Pd5Ge (space group C2/m, monoclinic) by r2SCAN+rVV10 -> cell volume 353.5 Å³, number of atoms in the cell 24, volume per atom 14.73 Å³
Sn6As2Te3 (space group R-3m, rhombohedral) by r2SCAN+rVV10 -> cell volume (hexagonal axes) 942.5 Å³, number of formula units Z 3, volume per atom 28.56 Å³
C-type Lu2Si2O7 by PET-MAD-S 1.6 (machine-learned potential) -> cell volume 275.0 Å³, number of formula units Z 2
Zr6InGa (space group Pm-3, cubic) by DFT (r2SCAN) -> cell volume (8 atoms) 173.2 Å³
RhPdBi (space group P4/nmm, tetragonal) by DFT (r2SCAN) -> cell volume (6 atoms) 112.9 Å³
double perovskite Ba2MnWO6 (space group Fm-3m) by hybrid DFT (HSE06) (remark: not the ground state) -> cell volume 552.0 Å³, number of formula units Z 4
tetragonal GdC2 by PET-OMat (a learned potential that was trained on PBE), at its own relaxed structure and not DFT's -> cell volume (Z = 2) 87.54 Å³, volume per atom 14.59 Å³
CrTaO4 (space group I41md, tetragonal) by r2SCAN+rVV10 -> cell volume (Z = 4) 258.7 Å³
Sb4Se3Te3 (space group Pmn21, orthorhombic) by PET-MAD-S 1.6+D3(BJ) (machine-learned potential) -> cell volume 611.3 Å³, number of atoms in the cell 20
MnFe2Pt2Ni5 (space group P4mm) by DFT (PBEsol) -> cell volume (Z = 1) 119.1 Å³
CsAgTe (space group Pnma) by HSE06+D3 -> cell volume 365.2 Å³, number of formula units Z 4
BaGaSi (space group P-6m2, hexagonal) by SG4 -> cell volume 77.15 Å³, number of atoms in the cell 3, volume per atom 25.72 Å³
InAlN2 (space group Pna21, orthorhombic) by DFT (r2SCAN) -> cell volume 203.7 Å³, number of formula units Z 4
CsHfI3 (space group P63/mmc, hexagonal) by MACE-MPA-0 (machine-learned potential) -> cell volume (10 atoms) 418.9 Å³
LiMn3O4 (space group P-4m2) by DFT (r2SCAN) -> cell volume (Z = 1) 77.68 Å³, volume per atom 9.710 Å³
K3Ag2CdBr9 (space group P-3m1, trigonal) by r2SCAN+rVV10 -> cell volume (Z = 1) 460.7 Å³
SnSe (space group Pnma, orthorhombic) by HSE06+D3 -> cell volume 201.0 Å³, number of formula units Z 4, volume per atom 25.12 Å³
PdNiSn (space group P4/nmm, tetragonal) by DFT (r2SCAN) -> cell volume 95.71 Å³, number of formula units Z 2
ZrMoS4 (space group P-6m2, hexagonal) by DFT-LDA -> cell volume 112.7 Å³, number of formula units Z 1
Ba2InSbO6 (space group R-3) by DFT (PBEsol) -> cell volume (hexagonal axes, 30 atoms) 427.9 Å³, volume per atom 14.26 Å³
SrWO4 (space group I41/amd, tetragonal) by hybrid DFT (HSE06) -> cell volume 411.1 Å³, number of atoms in the cell 24
BaSrAuP (space group F-43m, cubic) by DFT (r2SCAN) -> cell volume (Z = 4) 458.1 Å³, volume per atom 28.63 Å³
Hg2MoO4 (space group P2/c) by hybrid DFT (HSE06) -> cell volume (14 atoms) 303.1 Å³
HfNb2N3 (space group P-3m1, trigonal) by DFT (PBE) -> cell volume (6 atoms) 66.44 Å³